Simulation summary

Crystal  Symmetry  Method  Result
Ir4NiPd3Ge3Si5  Pm  r2SCAN  unit-cell volume (16 atoms) 235.0 Å³
Cs2LaBiS4  P2/m, #10  r²SCAN+D4  unit-cell volume 251.7 Å³; number of formula units Z 1; volume per atom 31.46 Å³